K5CuSb2 in R-3m, holes by HSE06 with spin–orbit coupling → (S²σ/τ)_max at T = 300 K subject to abs(S) ≥ 100 μV/K 3.4 ×10¹⁰ W/(m K² s)
Rh1 Te1 Y1 in F-43m, No. 216, electrons as charge carriers by r²SCAN with spin–orbit coupling (remark: The undoped crystal's own electrons and holes change the coefficient by 10 μV/K or more up to 10¹⁸ per cm³ at 600 K and up to 10¹⁹ at 900 K, and the second set's often at heavier doping and lower temperature too. Those values hang on the gap, and on giving electrons and holes the same relaxation time. r2SCAN usually makes a gap too narrow. HSE06 gives these bands a gap of 0.79 eV) → max. power factor/τ (T = 300 K) 18 ×10¹⁰ W/(m K² s), max. power factor/τ (T = 600 K) 49 ×10¹⁰ W/(m K² s), max. power factor/τ (T = 900 K) 86 ×10¹⁰ W/(m K² s)
Ag2VO2(PO4) in C2/m, electrons by HSE06 with spin–orbit coupling → max. power factor/τ (T = 300 K) 14 ×10¹⁰ W/(m K² s), max. power factor/τ (T = 600 K) 19 ×10¹⁰ W/(m K² s), max. power factor/τ (T = 900 K) 20 ×10¹⁰ W/(m K² s)
Zn(NO3)2·2H2O in P21/c, No. 14, holes by r²SCAN with spin–orbit coupling → max. power factor/τ (T = 300 K) 6.9 ×10¹⁰ W/(m K² s), max. power factor/τ (T = 600 K) 10 ×10¹⁰ W/(m K² s), max. power factor/τ (T = 900 K) 11 ×10¹⁰ W/(m K² s)
Cu2HgGeTe2S2 in Fmm2, holes by r²SCAN with spin–orbit coupling (remark: The undoped crystal's own electrons and holes change the coefficient by 10 μV/K or more up to 10²⁰ per cm³ at 300 K, up to 10²⁰ at 600 K and up to 10²¹ at 900 K, and the second set's often at heavier doping and lower temperature too. Those values, of which some even have their sign reversed, hang on the overlap, and on giving electrons and holes the same relaxation time. r2SCAN can close a real gap. HSE06 gives these bands a gap of 0.40 eV) → (S²σ/τ)_max at T = 300 K subject to abs(S) ≥ 100 μV/K 13 ×10¹⁰ W/(m K² s)
monocalcium gallate in Ama2, No. 40, holes by r²SCAN with spin–orbit coupling → max. power factor/τ (T = 300 K) 5.5 ×10¹⁰ W/(m K² s), max. power factor/τ (T = 600 K) 12 ×10¹⁰ W/(m K² s), max. power factor/τ (T = 900 K) 17 ×10¹⁰ W/(m K² s)
Al1 Ge1 Te3 in P-31m, No. 162, electrons as charge carriers by r²SCAN with spin–orbit coupling (remark: The undoped crystal's own electrons and holes change the coefficient by 10 μV/K or more up to 10¹⁸ per cm³ at 900 K, and the second set's often at heavier doping and lower temperature too. Those values hang on the gap, and on giving electrons and holes the same relaxation time. r2SCAN usually makes a gap too narrow. HSE06 gives these bands a gap of 1.39 eV) → max. power factor/τ (T = 300 K) 24 ×10¹⁰ W/(m K² s), max. power factor/τ (T = 600 K) 57 ×10¹⁰ W/(m K² s), max. power factor/τ (T = 900 K) 84 ×10¹⁰ W/(m K² s)
boron subarsenide in R-3m, No. 166, holes by HSE06 with spin–orbit coupling → max. power factor/τ (T = 300 K) 35 ×10¹⁰ W/(m K² s), max. power factor/τ (T = 600 K) 89 ×10¹⁰ W/(m K² s), max. power factor/τ (T = 900 K) 130 ×10¹⁰ W/(m K² s)
Ag1 O1 Te1 Y1 in P4/nmm, No. 129, holes by r²SCAN with spin–orbit coupling → max. power factor/τ (T = 300 K) 24 ×10¹⁰ W/(m K² s), max. power factor/τ (T = 600 K) 58 ×10¹⁰ W/(m K² s), max. power factor/τ (T = 900 K) 85 ×10¹⁰ W/(m K² s)
GaAlP2 in P-4m2, electrons by r²SCAN with spin–orbit coupling → max. power factor/τ (T = 300 K) 13 ×10¹⁰ W/(m K² s), max. power factor/τ (T = 600 K) 43 ×10¹⁰ W/(m K² s), max. power factor/τ (T = 900 K) 87 ×10¹⁰ W/(m K² s)
Au1 Cu3 S2 in P1, No. 1, holes by HSE06 with spin–orbit coupling → (S²σ/τ)_max at T = 600 K subject to abs(S) ≥ 100 μV/K 9.7 ×10¹⁰ W/(m K² s), (S²σ/τ)_max at T = 900 K subject to abs(S) ≥ 100 μV/K 24 ×10¹⁰ W/(m K² s)
Ag2 In2 Se6 Si1 in Cc, No. 9, electrons as charge carriers by HSE06 with spin–orbit coupling → max. power factor/τ (T = 300 K) 1.7 ×10¹⁰ W/(m K² s), max. power factor/τ (T = 600 K) 4.5 ×10¹⁰ W/(m K² s), max. power factor/τ (T = 900 K) 8.0 ×10¹⁰ W/(m K² s)
monoclinic germanium monophosphide in C2/m, No. 12, holes by HSE06 with spin–orbit coupling → max. power factor/τ (T = 300 K) 7.1 ×10¹⁰ W/(m K² s), max. power factor/τ (T = 600 K) 16 ×10¹⁰ W/(m K² s), max. power factor/τ (T = 900 K) 24 ×10¹⁰ W/(m K² s)
t-elemental selenium, electrons as charge carriers by HSE06 with spin–orbit coupling → max. power factor/τ (T = 300 K) 10 ×10¹⁰ W/(m K² s), max. power factor/τ (T = 600 K) 37 ×10¹⁰ W/(m K² s), max. power factor/τ (T = 900 K) 66 ×10¹⁰ W/(m K² s)
Cu1 In3 P2 Te2 in P-4m2, No. 115, electrons as charge carriers by HSE06 with spin–orbit coupling → (S²σ/τ)_max at T = 300 K subject to abs(S) ≥ 100 μV/K 1.1 ×10¹⁰ W/(m K² s), (S²σ/τ)_max at T = 600 K subject to abs(S) ≥ 100 μV/K 3.0 ×10¹⁰ W/(m K² s)
GaH2P3O10·2H2O in P2/c, holes by r²SCAN with spin–orbit coupling (remark: The holes are so heavy that they may hop rather than move in bands, which the calculation assumes) → max. power factor/τ (T = 300 K) 5.9 ×10¹⁰ W/(m K² s)
LaYO3 in Imma, electrons by r²SCAN with spin–orbit coupling → max. power factor/τ (T = 300 K) 5.0 ×10¹⁰ W/(m K² s), max. power factor/τ (T = 600 K) 13 ×10¹⁰ W/(m K² s), max. power factor/τ (T = 900 K) 20 ×10¹⁰ W/(m K² s)
BaTiSe3 in P63/mmc, electrons by HSE06 with spin–orbit coupling → max. power factor/τ (T = 300 K) 17 ×10¹⁰ W/(m K² s), max. power factor/τ (T = 600 K) 25 ×10¹⁰ W/(m K² s), max. power factor/τ (T = 900 K) 24 ×10¹⁰ W/(m K² s)
Ag1 La3 S7 Sn1 in P63, No. 173, electrons as charge carriers by HSE06 with spin–orbit coupling → (S²σ/τ)_max at T = 300 K subject to abs(S) ≥ 100 μV/K 9.8 ×10¹⁰ W/(m K² s)
O6 Sn2 Zr1 in P-31m, No. 162, electrons as charge carriers by HSE06 with spin–orbit coupling → (S²σ/τ)_max at T = 300 K subject to abs(S) ≥ 100 μV/K 2.5 ×10¹⁰ W/(m K² s)
Be1 Cd1 Te2 in I-42d, No. 122, holes by r²SCAN with spin–orbit coupling → max. power factor/τ (T = 300 K) 5.9 ×10¹⁰ W/(m K² s), max. power factor/τ (T = 600 K) 17 ×10¹⁰ W/(m K² s), max. power factor/τ (T = 900 K) 32 ×10¹⁰ W/(m K² s)
strontium hafnium oxide in P4/mbm, No. 127, electrons as charge carriers by HSE06 with spin–orbit coupling → max. power factor/τ (T = 300 K) 5.8 ×10¹⁰ W/(m K² s), max. power factor/τ (T = 600 K) 19 ×10¹⁰ W/(m K² s), max. power factor/τ (T = 900 K) 38 ×10¹⁰ W/(m K² s)
tricalcium divanadate in R-3m, No. 166, holes by r²SCAN with spin–orbit coupling → max. power factor/τ (T = 300 K) 17 ×10¹⁰ W/(m K² s), max. power factor/τ (T = 600 K) 36 ×10¹⁰ W/(m K² s), max. power factor/τ (T = 900 K) 43 ×10¹⁰ W/(m K² s)
Ca1 O6 Pb2 U1 in P21/c, No. 14, holes by HSE06 with spin–orbit coupling → max. power factor/τ (T = 300 K) 10 ×10¹⁰ W/(m K² s), max. power factor/τ (T = 600 K) 23 ×10¹⁰ W/(m K² s), max. power factor/τ (T = 900 K) 28 ×10¹⁰ W/(m K² s)